First-principles data

[LDA] CoRu2MgC [P4/mmm]: N(E) within ~0.2 eV of EF = 1.008 states/eV per atom
[LDA] AgIn2BiS2 [I-4m2]: N(E) within ~0.2 eV of EF = 0.174 states/eV per atom, shear modulus (VRH average) = 11.35 GPa, VRH Young's modulus = 31.95 GPa, elastic stiffness c11 = 86.46 GPa, elastic stiffness c12 = 41.86 GPa, elastic stiffness c13 = 50.91 GPa
[r2SCAN-L] TaZrTiSe6 [P3m1], (0001) in-plane biaxial strain of +0.75%: N(E) within ~0.2 eV of EF = 0.396 states/eV per atom
[PBEsol] Co4MnTi [F-43m], (001) in-plane biaxial strain of -1.5%: N(E) within ~0.2 eV of EF = 1.143 states/eV per atom, spin polarisation of the electronic states near the Fermi level = -39.47 %, largest single-site spin moment (m_max) = 3.291 Bohr magnetons, magnetocrystalline anisotropy K per atom (K > 0 for an easy axis) = -0.005 meV atom⁻¹, MAE density (easy axis if positive) = -0.072 MJ/m³, atomic orbital magnetic moment (most magnetic element) = 0.024 Bohr magnetons
[HSE06] Ni3Sb [P6_3/mmc]: N(E) within ~0.2 eV of EF = 0.472 states/eV per atom
[r2SCAN] PdCo2Fe5 [I-4m2], ε_biax = +1.5% in the (001) plane, all other strains zero: N(E) within ~0.2 eV of EF = 0.704 states/eV per atom, spin polarisation of the electronic states near the Fermi level = -63.22 %, largest single-site spin moment (m_max) = 2.963 Bohr magnetons
[PBEsol] Al5Rh4Ru [P4/mmm]: N(E) within ~0.2 eV of EF = 0.236 states/eV per atom, shear modulus (VRH average) = 119.6 GPa, VRH Young's modulus = 302.5 GPa, elastic stiffness c11 = 365.4 GPa, elastic stiffness c12 = 140.8 GPa, elastic stiffness c13 = 134.2 GPa
[PBEsol] Hf2ZrIrAu2Al3 [Amm2], (010) surface, 17.5 Å film: N(E) within ~0.2 eV of EF = 0.557 states/eV per atom